Calculated properties

According to BEEF-vdW, hexagonal Nb4InB2P (P-6m2) has a ΔEf of -0.6 eV per atom.
At the r2SCAN level, hexagonal VGe2 (P6_222) shows a ΔEf of -0.1 eV per atom.